Simulation summary

PBE+D3(BJ) run on BiO3Sc (Pmm2, no. 25) finished: cell volume (5 atoms) = 73.99 Å³, volume per atom = 14.80 Å³
PBEsol run on Ti2Nb3VN6 (P3m1) finished: cell volume = 117.1 Å³, number of atoms in the cell = 12
PBE run on ordered Ga0.25Al0.75P0.25As0.75 (R3m, no. 160) finished: cell volume (hexagonal axes, 24 atoms) = 549.2 Å³
r2SCAN run on F5K2NaOTi (I4, no. 79) finished: cell volume = 286.2 Å³, number of atoms in the cell = 20
r2SCAN run on Cu4Ge2Zr (P42/mnm, no. 136) finished: cell volume = 198.2 Å³, number of formula units Z = 2, volume per atom = 14.16 Å³
LDA run on NNbNiO (P4/nmm, no. 129) finished: cell volume = 72.32 Å³, number of atoms in the cell = 8, volume per atom = 9.040 Å³
PBEsol run on AuGa (C2, no. 5) finished: cell volume (4 atoms) = 74.02 Å³
PBEsol run on ordered Mg0.25Cd0.25Hg0.5S (I-42m, no. 121) finished: cell volume (16 atoms) = 392.5 Å³
CHGNet 0.3.0 (machine-learned potential) run on wurtzite HgSe finished: cell volume = 123.3 Å³, number of atoms in the cell = 4, volume per atom = 30.83 Å³
PBEsol run on AgSn2Te3 (Immm, no. 71) finished: cell volume = 334.0 Å³, number of atoms in the cell = 12, volume per atom = 27.83 Å³
r2SCAN run on H2InRb (I4/m, no. 87) finished: cell volume = 927.0 Å³, number of atoms in the cell = 32, volume per atom = 28.97 Å³
PET-OMAD-S+D3(BJ) (machine-learned potential) run on YSc2In2N5 (R3m) finished: cell volume (hexagonal axes) = 360.6 Å³, number of formula units Z = 3, volume per atom = 12.02 Å³